Crystal; Space group; Functional; Bulk modulus K [GPa]
Ni2GaSi3; C2221; r2SCAN; 164